Ga2AlN3 (space group I-4m2); PET-OMAD-S (machine-learned potential); unit cell volume (Z = 2) 132.9 Å³
Ti3Cr3Si2 (space group R32); DFT (PBEsol); volume of the unit cell (hexagonal axes) 310.1 Å³; number of atoms in the cell 24
cubic Ga3N4Y (space group Pm-3m, cubic); DFT-LDA; volume of the unit cell 86.27 Å³; number of atoms in the cell 8
rhombohedral O64OsW15Zr8 (space group R3, rhombohedral); r2SCAN meta-GGA; cell volume V (hexagonal axes, 264 atoms) 4683 Å³; volume per atom 17.74 Å³
Pb2HgS3 (space group C2/m); r2SCAN meta-GGA; cell volume 309.6 Å³; number of formula units Z 2
Cr3Si-type Nb3Pt; LAK; unit cell volume 145.7 Å³; number of formula units Z 2
tetragonal Br6CdCs2Cu (space group I4/mmm, tetragonal); r²SCAN+rVV10; unit-cell volume (20 atoms) 628.4 Å³; volume per atom 31.42 Å³
orthorhombic silicon(IV) sulfide; revPBE+D3; unit cell volume (Z = 4) 267.5 Å³; volume per atom 22.29 Å³